Task: estimate the DFT (PBEsol) result for tetragonal AlIn2P2Sb (No. 119).
Answer: volume 26.2 Å³/atom

Task: estimate the evGW0 result for SrHf4O9 (I-4).
Answer: calculated band gap 6.18 eV

Q: What does r2SCAN meta-GGA give for cubic TcSb (No. 198)?
A: The calculated band gap is 0.56 eV.

Task: estimate the r2SCAN+D3(BJ) result for rhombohedral ordered Hf0.2Ti0.8N (No. 166) (ε_[11-20] = +0.75%, uniaxial).
Answer: calculated band gap 0.00 eV

Task: estimate the r2SCAN meta-GGA result for tetragonal InLiO2 (No. 92).
Answer: density 4.75 g/cm³, energy above competing phases 102 meV/atom and cohesive energy 4.26 eV/atom

Task: estimate the r2SCAN meta-GGA result for tetragonal Mn2Mg2RbAs3 (No. 99).
Answer: density 3.97 g/cm³, energy above competing phases -7 meV/atom and cohesive energy 3.08 eV/atom

Q: What does isotropic Eliashberg theory in PBEsol give for Lu2ZrSb2 (P4/nmm)?
A: The superconducting temperature by isotropic Eliashberg theory is 0.0 K.

Q: What does DFT (PBEsol) give for trigonal TaNb2C3 (No. 164)?
A: The formation energy is -0.65 eV/atom.

Task: estimate the r2SCAN meta-GGA result for monoclinic Nb2U2O11 (No. 12).
Answer: volume 13.5 Å³/atom

Q: What does PBE+D3 give for InGa2Se3 (P3m1)?
A: The calculated widest gap near the Fermi level is 0.461 eV and the calculated gap between filled and empty levels is 0.461 eV.

Q: What does DFT (PBEsol) give for cubic Zn2Nb (No. 227)?
A: The lowest optical phonon at the zone centre (negative if imaginary) is 102.5 cm⁻¹, the electron-phonon coupling constant λ is 0.237 and the electrons' mean free path at 300 K is 8.909 nm.

Task: estimate the r2SCAN+rVV10 result for orthorhombic NiK2Te2 (No. 71).
Answer: volume 30.5 Å³/atom